Calculated properties

According to r2SCAN, La$_3$IrIn$_5$ (P$\bar{6}$2m) has a cell volume V of 241.5 Å³ and a number of formula units Z of 1.
According to PBEsol, Zr$_2$VMo$_2$ (R$\bar{3}$m) has a cell volume V (hexagonal axes, Z = 3) of 254.2 Å³.